DFT results

r²SCAN+U shifted to the HSE06 gap predicts that VSb2O5 [Pnma] has a refractive index at 589 nm for light polarized along a of 2.16, an index of refraction for b-polarized light (589 nm) of 2.13 and a RI at 589 nm (along c) of 2.16. r²SCAN+rVV10 shifted to the HSE06 gap predicts that Sr2MgAs2 [Ibam] has a refractive index at 589 nm for light polarized along a of 3.15, an index of refraction for b-polarized light (589 nm) of 3.10 and a RI at 589 nm (along c) of 3.30.